Calculations on Sn(BF4)F (Cc) with r2SCAN + spin-orbit coupling yield a valence spin splitting of 0.00 meV and a conduction spin splitting of 16 meV.
Calculations on the B_C-H_i associate in 4H-silicon carbide with HSE06 hybrid DFT yield a net spin moment (charge 0) of 0 μB and a net spin moment (charge -2) of 0 μB.
Calculations on NiVTe (nickel vanadium telluride) (P-3m1) with r2SCAN+rVV10 yield an electrons per atom (filled shells, Ni 3d) of 8.9, a band centre from the Fermi level (filled shells, Ni 3d) of -2.43 eV, an electrons per atom (filled shells, V 3d) of 4.0, a band centre from the Fermi level (filled shells, V 3d) of -2.22 eV, an electrons per atom (filled shells, Te 5s) of 1.8 and a band centre from the Fermi level (filled shells, Te 5s) of -12.42 eV.
With r2SCAN+rVV10, we obtain for intermetallic Mg2In2Bi3 (P-1) an elastic constant (C45) of -2.3 GPa, an elastic constant (C46) of -0.2 GPa and an elastic constant (C56) of 1.3 GPa.
Calculations on RbTmP4O12 (P21/c) with r2SCAN meta-GGA yield a formation energy of -2.68 eV per atom.
Calculations on intermetallic CaScIn (P63/mmc) with r2SCAN meta-GGA yield a mean Bader charge (Ca) of 1.25 e, a mean Bader charge (Sc) of 1.25 e and a mean Bader charge (In) of -2.50 e.
With r2SCAN meta-GGA, we obtain for MoCr3N (molybdenum chromium nitride) (Pm-3m) an electrons per atom (filled shells, Mo 4d) of 5.3, a band centre from the Fermi level (filled shells, Mo 4d) of -2.26 eV, an electrons per atom (filled shells, Cr 3d) of 4.9, a band centre from the Fermi level (filled shells, Cr 3d) of -2.29 eV, an electrons per atom (filled shells, N 2p) of 4.1 and a band centre from the Fermi level (filled shells, N 2p) of -6.63 eV.
With r2SCAN meta-GGA, we obtain for V_N^0 in Sc2ZnN (scandium zinc nitride) (Cmcm) (at the N-rich extreme) a formation energy of 4.72 eV.
Calculations on SiAsSe (Pnna) with r2SCAN+rVV10 yield a bulk modulus of 30 GPa.
Calculations on tin sesquisulfide (P21/m) with r2SCAN+rVV10 shifted to the HSE06 gap yield a refractive index at long wavelengths of 3.17, an electronic permittivity of 10.0, a refractive index at 589 nm of 3.78, a birefringence at long wavelengths of 0.142, a birefringence at 589 nm of 1.048 and an onset of direct absorption at 1 per μm of 1.21 eV.
Calculations on VSi2/H-terminated diamond(111) with r2SCAN meta-GGA yield an interface energy of 1.24 J/m².
With r2SCAN meta-GGA, we obtain for intermetallic Ca2Pd3AuIn2 (P3m1) a unscreened plasma energy of free electrons of 5.58 eV, a least unscreened plasma energy over polarisations of 4.29 eV, a lowest plasmon of 10.56 eV, a plasmonic quality −ε1/ε2 at 633 nm of 1.0, a sunlight absorbed by an opaque piece of 30 % and a daylight through a 10 nm film of 46 %.
Calculations on Cu4Ge2Se3S3 (Pmm2) ((1+1) SL) with DFT-LDA yield a density of states within about 0.4 eV of the Fermi level of 0.179 states/eV per atom.
Calculations on ordered In0.125Ga0.875N (Cm) with AMSET without the carriers' screening of phonons (r2SCAN's bands fitted to HSE06's, with spin-orbit coupling) yield a mobility of electrons at 900 K by AMSET of 78 cm²/(V s), a peak power factor with electrons at 900 K by AMSET of 5.1 μW/(cm K²), a Seebeck coefficient with 10¹⁹ electrons per cm³ at 900 K by AMSET of -214 μV/K, a peak figure of merit with electrons at 900 K for an assumed lattice of 0.34, a mobility of electrons at 900 K by AMSET along the second-best axis of 77 cm²/(V s) and a rate at which polar phonons scatter electrons in the pure crystal at 900 K of 101.7 per ps.
With r2SCAN meta-GGA, we obtain for silicon (Imma) a formation energy of 0.08 eV per atom.
With r2SCAN meta-GGA, we obtain for V2Cr3 (I4/mmm) a mean interband ε2 from 800 to 2500 nm of 24.
Calculations on 189Os Mössbauer spectroscopy of CsCl-type OsAl with r2SCAN meta-GGA yield an isomer shift against a source of ¹⁸⁹Ir (Os) of 0.30 mm/s and a quadrupole coupling (Os) of 0.00 mm/s.
With r2SCAN meta-GGA, we obtain for PtF4 (Fdd2) (at 600 K) a cubic forces at classical thermal displacements percent of harmonic of 24, a four phonon percent of heat carrying phonons scattering of 23 and a tunnelling percent of conductivity of 16.
With r2SCAN meta-GGA, we obtain for TiV8Mo3 (P3m1) a unscreened plasma energy of free electrons of 3.13 eV, a least unscreened plasma energy over polarisations of 2.04 eV, a lowest plasmon of 10.18 eV, a sunlight absorbed by an opaque piece of 37 %, a daylight through a 10 nm film of 12 % and a width of hyperbolic range of 0.00 eV.
Calculations on the (100) surface of δ-TaN (Fm-3m) with r2SCAN meta-GGA yield a work function of 2.85 eV. Experimentally, TaN (phase not stated) has a work function of 4.3 eV (film, approximate, gate metal).
Calculations on RbLiCdSe2 (rubidium lithium cadmium selenide) (I-4m2) with HSE06 hybrid DFT yield a calculated band gap of 2.46 eV.
With r2SCAN+rVV10, we obtain for a bilayer with HfSe3 on top of ZrSSe a binding energy of 15.2 meV/Å², a spacing of 3.50 Å and an interface dipole of -0.124 eV.
Calculations on FePS (Pmn21) with r2SCAN meta-GGA yield a permittivity at 633 nm (ε1) of 16 and a permittivity at 633 nm (ε2) of 10.
With r2SCAN meta-GGA, we obtain for Rh2Zn3Sn2 (P63/mmc) (remark: metallic, and in good metals electrons carry most of the heat) a bulk over shear modulus of 3.09, a longitudinal sound speed of 4.54 km/s, a transverse sound speed of 2.16 km/s, a mean sound speed of 2.43 km/s, a Debye temperature of 279 K and a minimum lattice thermal conductivity of 0.73 W/(m K).
With r2SCAN+rVV10, we obtain for Er2CTe (P63/mmc) a volume of 21.3 Å³ per atom.
Calculations on Al_i in carbon (Fd-3m) with r2SCAN with HSE06 band edges yield a unpaired electrons (charge +3) of 0.00, a unpaired electrons (charge +2) of 1, a unpaired electrons (charge +1) of 0.00, a unpaired electrons (charge 0) of 1, a unpaired electrons (charge -1) of 0.00 and a unpaired electrons (charge -2) of 1.
With r2SCAN meta-GGA, we obtain for Sr23CoNb4O32 (strontium cobalt niobium oxide) (Cm) a formation energy of -2.90 eV per atom.
With SevenNet-l3i5 (machine-learned potential), we obtain for intermetallic Nb5Ir (Cmmm) a lowest optical phonon at the zone centre (negative if imaginary) of 63.06 cm⁻¹.
With GGA-PBEsol, we obtain for V4InSiC2 (P-6m2) a volume of 12.0 Å³ per atom.
With r2SCAN meta-GGA, we obtain for intermetallic Mg2RhAu (P4/mmm) a states at the Fermi level per eV per atom of its element (Rh 4d) of 0.38 and a states at the Fermi level per eV per atom of its element (Au 5d) of 0.034.
Calculations on AuCu5Sn5Bi (P1) with r2SCAN-L yield a density of states within about 0.4 eV of the Fermi level of 0.377 states/eV per atom.
Calculations on W4AlGeC2 (P-6m2) with mBEEF yield a volume of 13.0 Å³ per atom.